Calculated properties

RbZn(HSeO₃)₂Br (space group P2/c) / r2SCAN / mean Rb on-site force constant 33 N/m / mean Zn on-site force constant 132 N/m / mean H on-site force constant 221 N/m / mean Se on-site force constant 549 N/m / mean Br on-site force constant 50 N/m / mean O on-site force constant 277 N/m
Gd₂Zn(SO₄)₂(TeO₃)₂ (space group P1̄) / r2SCAN / mean Gd on-site force constant 203 N/m / mean Zn on-site force constant 148 N/m / mean Te on-site force constant 487 N/m / mean S on-site force constant 1227 N/m / mean O on-site force constant 298 N/m
magnesium metasilicate post-perovskite / r2SCAN / mean Mg on-site force constant 161 N/m / mean Si on-site force constant 481 N/m / mean O on-site force constant 307 N/m
Ba₃MgRu₂O₉ (space group P3̄m1) / r2SCAN / mean Ba on-site force constant 120 N/m / mean Mg on-site force constant 126 N/m / mean Ru on-site force constant 527 N/m / mean O on-site force constant 174 N/m